DFT results

We ran r2SCAN+rVV10 on Pu2YRb3Te6 [C2/m] and found that its unsigned on-site spin magnetic moment (Pu, w/ SOC) is 4.79 Bohr magnetons.
We ran r2SCAN on PdGdSb [P6_3mc] and found that its unsigned on-site spin magnetic moment (Gd, w/ SOC) is 7.04 Bohr magnetons.